Calculations on ZrTl₂Se₃ in P2₁/m with r2SCAN+rVV10 yield a ratio of bulk modulus to shear modulus of 1.91, a compressional wave velocity of 2.86 km/s, a vt of 1.59 km/s, an average sound speed v_avg of 1.77 km/s, a θ_Debye of 174 K and a κ_min of 0.37 W/(m·K).
With r2SCAN meta-GGA, we obtain for SnAuDy in P6₃mc (remark: metallic, and in good metals electrons carry most of the heat) a ratio of bulk modulus to shear modulus of 1.83, a compressional wave velocity of 3.65 km/s, a vt of 2.05 km/s, an average sound speed v_avg of 2.28 km/s, a θ_Debye of 238 K and a κ_min of 0.53 W/(m·K).
With r2SCAN meta-GGA, we obtain for GaInZnSeS₃ in P1 a ratio of bulk modulus to shear modulus of 1.80, a compressional wave velocity of 4.19 km/s, a vt of 2.37 km/s, an average sound speed v_avg of 2.63 km/s, a θ_Debye of 273 K and a κ_min of 0.60 W/(m·K).
Calculations on Zr4Ni3Al16 in P4/mmm with r2SCAN meta-GGA (remark: metallic, and in good metals electrons carry most of the heat) yield a ratio of bulk modulus to shear modulus of 1.89, a compressional wave velocity of 6.81 km/s, a vt of 3.80 km/s, an average sound speed v_avg of 4.23 km/s, a θ_Debye of 498 K and a κ_min of 1.3 W/(m·K).
With r2SCAN meta-GGA, we obtain for Ca3RuGa3Ge2 in P-62m (remark: metallic, and in good metals electrons carry most of the heat) a ratio of bulk modulus to shear modulus of 1.86, a compressional wave velocity of 4.78 km/s, a vt of 2.68 km/s, an average sound speed v_avg of 2.98 km/s, a θ_Debye of 327 K and a κ_min of 0.77 W/(m·K).
Calculations on MgSb2Te4 in R-3m with r2SCAN+rVV10 yield a ratio of bulk modulus to shear modulus of 1.70, a compressional wave velocity of 3.16 km/s, a vt of 1.82 km/s, an average sound speed v_avg of 2.02 km/s, a θ_Debye of 191 K and a κ_min of 0.38 W/(m·K).
Calculations on matlockite-type GdOCl with r2SCAN meta-GGA yield a ratio of bulk modulus to shear modulus of 2.05, a compressional wave velocity of 4.49 km/s, a vt of 2.44 km/s, an average sound speed v_avg of 2.72 km/s, a θ_Debye of 313 K and a κ_min of 0.78 W/(m·K).
With r2SCAN meta-GGA, we obtain for Y3IrPd2 in Cmmm (remark: metallic, and in good metals electrons carry most of the heat) a ratio of bulk modulus to shear modulus of 2.88, a compressional wave velocity of 4.22 km/s, a vt of 2.05 km/s, an average sound speed v_avg of 2.31 km/s, a θ_Debye of 249 K and a κ_min of 0.61 W/(m·K).
Calculations on YMn3Al9 in C2/m with r2SCAN meta-GGA (remark: metallic, and in good metals electrons carry most of the heat) yield a ratio of bulk modulus to shear modulus of 1.30, a compressional wave velocity of 6.83 km/s, a vt of 4.21 km/s, an average sound speed v_avg of 4.64 km/s, a θ_Debye of 551 K and a κ_min of 1.3 W/(m·K).
Calculations on Y₄LaTe₅ in Immm with r2SCAN+rVV10 (remark: metallic, and in good metals electrons carry most of the heat) yield a ratio of bulk modulus to shear modulus of 2.57, a compressional wave velocity of 4.01 km/s, a vt of 2.03 km/s, an average sound speed v_avg of 2.28 km/s, a θ_Debye of 219 K and a κ_min of 0.47 W/(m·K).
With r2SCAN meta-GGA, we obtain for IrYSb in Pnma (remark: metallic, and in good metals electrons carry most of the heat) a ratio of bulk modulus to shear modulus of 2.60, a compressional wave velocity of 4.42 km/s, a vt of 2.23 km/s, an average sound speed v_avg of 2.50 km/s, a θ_Debye of 269 K and a κ_min of 0.64 W/(m·K).
Calculations on Al₇Ag₂Y₂Sr in R-3m with r2SCAN meta-GGA (remark: metallic, and in good metals electrons carry most of the heat) yield a ratio of bulk modulus to shear modulus of 1.41, a compressional wave velocity of 5.87 km/s, a vt of 3.54 km/s, an average sound speed v_avg of 3.91 km/s, a θ_Debye of 429 K and a κ_min of 0.97 W/(m·K).
Calculations on NbRh₂Ge in I4/mmm with r2SCAN meta-GGA (remark: metallic, and in good metals electrons carry most of the heat) yield a ratio of bulk modulus to shear modulus of 3.81, a compressional wave velocity of 5.48 km/s, a vt of 2.42 km/s, an average sound speed v_avg of 2.73 km/s, a θ_Debye of 331 K and a κ_min of 0.96 W/(m·K).
Calculations on CuNi₆Ti in P4/mmm with r2SCAN meta-GGA (remark: metallic, and in good metals electrons carry most of the heat) yield a ratio of bulk modulus to shear modulus of 2.22, a compressional wave velocity of 6.18 km/s, a vt of 3.28 km/s, an average sound speed v_avg of 3.66 km/s, a θ_Debye of 489 K and a κ_min of 1.4 W/(m·K).
Calculations on Ta3NbSe2 in P4mm with r2SCAN+rVV10 (remark: metallic, and in good metals electrons carry most of the heat) yield a ratio of bulk modulus to shear modulus of 1.67, a compressional wave velocity of 3.64 km/s, a vt of 2.10 km/s, an average sound speed v_avg of 2.33 km/s, a θ_Debye of 261 K and a κ_min of 0.62 W/(m·K).
With r2SCAN+U, we obtain for Mo₃YBa₄O₁₂ in Immm a ratio of bulk modulus to shear modulus of 1.77, a compressional wave velocity of 6.50 km/s, a vt of 3.69 km/s, an average sound speed v_avg of 4.11 km/s, a θ_Debye of 504 K and a κ_min of 1.3 W/(m·K).